Simulation summary

## MgCd4Zn3S8 (P3m1)
GGA-PBEsol results
cell volume (16 atoms): 357.9 Å³

## Sc2MnRh3 (P-3m1)
GGA-PBEsol results
cell volume: 91.34 Å³
number of formula units Z: 1

## MnCr$_2$S$_4$ (manganese thiochromite) (#74)
r2SCAN meta-GGA results
cell volume (28 atoms): 490.8 Å³

## Ag8 Hg4 Mo1 Se16 Sn3 (#8)
r2SCAN+rVV10 results
cell volume: 1748 Å³
number of formula units Z: 2